{"formula": "Lu2Os2O7", "sg": "Fd-3m", "xc": "PBEsol", "remark": "other calculations of this phase find no net moment", "magnetic moment per formula unit [μB]": 0.78}
{"formula": "monoclinic BaAl2F8", "sg": "C2/m", "xc": "r²SCAN", "total magnetic moment per formula unit [μB]": 0.00}
{"formula": "tetragonal Rb2NaScSb2", "sg": "P-4m2", "xc": "r²SCAN", "total magnetic moment [μB per formula unit]": 0.00}
{"formula": "rhombohedral Lu2Cr4GaAl", "sg": "R-3m", "xc": "r²SCAN+rVV10", "net magnetic moment [μB per formula unit]": 0.00}
{"formula": "cubic Co3Si", "sg": "Pm-3m", "xc": "r²SCAN", "magnetic moment [μB per formula unit]": 4.46}
{"formula": "hexagonal Gd3CoPd2Ga3", "sg": "P-6", "xc": "PBE+U", "remark": "another spin order may be lower", "net magnetic moment [μB per formula unit]": 21.86}
{"formula": "LiCrV(PO4)2(OH)2", "sg": "P1", "xc": "r²SCAN+U", "total spin moment [μB/formula unit]": 4.00}
{"formula": "orthorhombic Na2ZnOF2", "sg": "Cmc21", "xc": "r²SCAN", "total magnetic moment [μB/formula unit]": 0.00}
{"formula": "hexagonal SrPdP", "sg": "P63/mmc", "xc": "r²SCAN", "magnetic moment [μB per formula unit]": 0.00}
{"formula": "hexagonal MnPtGa", "xc": "optB86b-vdW", "remark": "in its own antiferromagnetic order", "magnetic moment [μB/formula unit]": 0.00}
{"formula": "tetragonal LiCuPdCl6", "sg": "P42nm", "xc": "r²SCAN", "total spin moment [μB/formula unit]": 0.00}
{"formula": "YMgPd2", "sg": "Fm-3m", "xc": "PBEsol", "total spin moment per formula unit [μB]": 0.00}